## CuAl4 in P4/nmm, No. 129
r2SCAN results
shear modulus: 52 GPa
modulus of elasticity: 133 GPa